Computed values

crystal & symmetry & theory & result \\
\hline
Sr$_{2}$RuH$_{6}$ & Fm-3m & r²SCAN & unit cell volume 437.4 Å³; number of formula units Z 4 \\
ordered PbSe0.25S0.25Te0.5 & No. 82 & SevenNet-l3i5 (machine-learned potential) & unit cell volume (16 atoms) 704.6 Å³; volume per atom 44.04 Å³ \\
Al5P3As2 & Imm2 & PET-MAD-S 1.6 (machine-learned potential) & unit cell volume (20 atoms) 429.0 Å³ \\
Al$_{6}$As & R-3m & PET-OMAD-S (machine-learned potential) & unit cell volume (hexagonal axes) 1049 Å³; number of formula units Z 6; volume per atom 24.99 Å³ \\
In2PSb & P21/m & r²SCAN & unit cell volume 194.3 Å³; number of atoms in the cell 8; volume per atom 24.29 Å³ \\
Mn$_{4}$GaAl$_{5}$ & C2/m & SevenNet-l3i5 (machine-learned potential) & unit cell volume 293.4 Å³; number of formula units Z 2; volume per atom 14.67 Å³ \\
Cs2KCu3As2 & R-3m & TM & unit cell volume (hexagonal axes) 664.0 Å³; number of atoms in the cell 24 \\
Ni3Pb2S2 & R-3m & PBEsol & unit cell volume (hexagonal axes) 360.6 Å³; number of atoms in the cell 21; volume per atom 17.17 Å³ \\
In2RuO6 & P212121 & r²SCAN & unit cell volume (36 atoms) 438.1 Å³ \\
AgCuIn$_{2}$S$_{4}$ & I-4 & r²SCAN & unit cell volume (16 atoms) 365.4 Å³ \\
AgV$_{2}$O$_{6}$ & P-1 & HSE06 & unit cell volume 126.1 Å³; number of atoms in the cell 9; volume per atom 14.01 Å³ \\
MgPbSSe & C2/m & HSE06 & unit cell volume (Z = 4) 373.7 Å³ \\
Cs$_{3}$RbPd$_{2}$TeSe$_{3}$ & P1 & PBEsol & unit cell volume 320.4 Å³; number of atoms in the cell 10 \\
TiSn$_{2}$As$_{4}$ & I4/mmm & r²SCAN+rVV10 & unit cell volume 315.0 Å³; number of atoms in the cell 14; volume per atom 22.50 Å³ \\
AlBP$_{2}$ & R3m & r²SCAN+D3(BJ) & unit cell volume (hexagonal axes, Z = 3) 190.4 Å³; volume per atom 15.87 Å³ \\
β-InSe & P63/mmc & vdW-DF-cx & unit cell volume (8 atoms) 239.8 Å³; volume per atom 29.97 Å³ \\
RhAl$_{7}$ & P4/mmm & r²SCAN-L & unit cell volume 120.1 Å³; number of atoms in the cell 8 \\
Heusler GdCu$_{2}$In & - & MS-PBEl & unit cell volume (Z = 4) 290.5 Å³ \\
PbAl2SnO6 & P4/mmm & PBEsol & unit cell volume 103.9 Å³; number of atoms in the cell 10 \\
SbAs2 & P-3m1 & r²SCAN & unit cell volume (6 atoms) 151.6 Å³ \\
Ba$_{2}$Ag$_{3}$Al$_{4}$Ge & P-4m2 & r²SCAN & unit cell volume 234.1 Å³; number of formula units Z 1 \\
EuAgAl$_{3}$ & I4mm & PBEsol+U & unit cell volume (10 atoms) 208.0 Å³; volume per atom 20.80 Å³ \\
ZrSe$_{2}$ (zirconium(IV) selenide) & P-3m1 & LDA & unit cell volume (3 atoms) 69.78 Å³ \\
L12 TiIr$_{3}$ & - & TM & unit cell volume (4 atoms) 56.67 Å³ \\
Ag3AlS4 & Pmm2 & PET-OMat-S (machine-learned potential) & unit cell volume (Z = 1) 178.5 Å³; volume per atom 22.31 Å³ \\
WZ indium monophosphide & - & AM05 & unit cell volume 102.0 Å³; number of formula units Z 2 \\
Ga$_{2}$TeS & P-6m2 & PBE+D3(BJ) & unit cell volume 205.4 Å³; number of formula units Z 2 \\
cubic barium metastannate & Pm-3m & PBEsol & unit cell volume (5 atoms) 70.19 Å³ \\
gamma-trigermanium tetranitride & - & PBEsol & unit cell volume 558.1 Å³; number of formula units Z 8 \\
SrAg$_{2}$Zn & R3m & r²SCAN & unit cell volume (hexagonal axes, 12 atoms) 292.4 Å³ \\
Hf$_{2}$CI$_{2}$ & P-3c1 & r²SCAN+rVV10 & unit cell volume (70 atoms) 1595 Å³ \\
InTi3N3 & P4/nmm & r²SCAN & unit cell volume (14 atoms) 170.8 Å³; volume per atom 12.20 Å³ \\